Sc3Pd2Zn9 (Immm) by DFT (r2SCAN) => colour CIELAB (L*) 82, colour CIELAB (a*) 1, colour CIELAB (b*) 12, colour CIELAB (C*) 12
Sc6AlBi2 (P-62m) by DFT (r2SCAN) => colour CIELAB (L*) 71, colour CIELAB (a*) 7, colour CIELAB (b*) 3, colour CIELAB (C*) 8
CaPtCuGa2 (I-4m2) by DFT (r2SCAN) => colour CIELAB (L*) 86, colour CIELAB (a*) -2, colour CIELAB (b*) 14, colour CIELAB (C*) 14
Sr3Pt4Ga4 (Immm) by DFT (r2SCAN) => colour CIELAB (L*) 80, colour CIELAB (a*) -2, colour CIELAB (b*) 8, colour CIELAB (C*) 8
Zr2Rh3Au (P-3m1) by DFT (r2SCAN) => colour CIELAB (L*) 79, colour CIELAB (a*) -1, colour CIELAB (b*) 5, colour CIELAB (C*) 5
YZnF6 (Fm-3m) by DFT (r2SCAN) => colour CIELAB (L*) 14, colour CIELAB (a*) 3, colour CIELAB (b*) -29, colour CIELAB (C*) 29
CaRh2Sn (P4/mmm) by DFT (r2SCAN) => colour CIELAB (L*) 81, colour CIELAB (a*) -6, colour CIELAB (b*) 11, colour CIELAB (C*) 13
Co8N (Fm-3m) by DFT (r2SCAN) => colour CIELAB (L*) 82, colour CIELAB (a*) -3
Y3Pd8Ag (R3m) by DFT (r2SCAN) => colour CIELAB (L*) 80, colour CIELAB (a*) -4, colour CIELAB (b*) 1, colour CIELAB (C*) 4
Ti4ZnSbN2 (P-6m2) by DFT (r2SCAN) => colour CIELAB (L*) 80, colour CIELAB (a*) -2, colour CIELAB (b*) 2, colour CIELAB (C*) 3
Mn7Co (Im-3m) by DFT (r2SCAN) => colour CIELAB (L*) 71, colour CIELAB (a*) 3, colour CIELAB (b*) 2, colour CIELAB (C*) 4
Pt5In3 (Cmmm) by DFT (r2SCAN) => colour CIELAB (L*) 81, colour CIELAB (a*) -3, colour CIELAB (b*) 4, colour CIELAB (C*) 5
Zr2AuGe2 (P4/mbm) by DFT (r2SCAN) => colour CIELAB (L*) 75, colour CIELAB (a*) 2, colour CIELAB (b*) -3, colour CIELAB (C*) 3
CsCl-type indium monotelluride by r2SCAN+rVV10 => colour CIELAB (L*) 67, colour CIELAB (a*) 21, colour CIELAB (b*) -20, colour CIELAB (C*) 29
Zr2Ni2Ga (Immm) by DFT (r2SCAN) => colour CIELAB (L*) 76, colour CIELAB (a*) 5, colour CIELAB (b*) 1, colour CIELAB (C*) 5
Y6Pd13Al4 (Im-3m) by DFT (r2SCAN) => colour CIELAB (L*) 75, colour CIELAB (a*) 7, colour CIELAB (b*) 3, colour CIELAB (C*) 7
Cr2FeIr (Immm) by DFT (r2SCAN) => colour CIELAB (L*) 82, colour CIELAB (a*) -1, colour CIELAB (b*) -1, colour CIELAB (C*) 1
Ca2NiP (Amm2) by DFT (r2SCAN) => colour CIELAB (L*) 72, colour CIELAB (a*) -6, colour CIELAB (b*) 13, colour CIELAB (C*) 15
YPtSn3 (Cmmm) by DFT (r2SCAN) => colour CIELAB (L*) 79, colour CIELAB (a*) -1, colour CIELAB (b*) 2, colour CIELAB (C*) 2
copper gallium diselenide (CuGaSe2) (P3m1) by DFT (r2SCAN) => colour CIELAB (L*) 61, colour CIELAB (a*) 1, colour CIELAB (b*) -2, colour CIELAB (C*) 2
ordered K0.5Li0.5Se (I-42d) by r2SCAN+rVV10 => colour CIELAB (L*) 52, colour CIELAB (a*) 47, colour CIELAB (b*) 23, colour CIELAB (C*) 53
RhIrGaAl (F-43m) by DFT (r2SCAN) => colour CIELAB (L*) 73, colour CIELAB (a*) 0.00, colour CIELAB (b*) 2, colour CIELAB (C*) 2
Tb2Rh3Si5 (C2/c) by DFT (r2SCAN) => colour CIELAB (L*) 72, colour CIELAB (a*) 0.00, colour CIELAB (b*) 3, colour CIELAB (C*) 3
Ba2MgGa3 (Cm) by DFT (r2SCAN) => colour CIELAB (L*) 79, colour CIELAB (a*) 0.00, colour CIELAB (b*) -3, colour CIELAB (C*) 3